Calculated properties

[r2SCAN+rVV10 with HSE06 band edges] As2 Ca2 Mg1 (space group Cmc2_1), Ca self-interstitial (Ca(i)) (remark: further charges may be stable): luminescence band width at 300 K for capture of a hole by the defect with charge +1 = 0.41 eV
[DFT (r2SCAN)] Ba2 Ca1 O6 W1 (space group I4/m): density ρ = 6.66 g/cc, formation energy with respect to competing phases = -69 meV/atom, cohesive energy (E_coh) = 6.19 eV/atom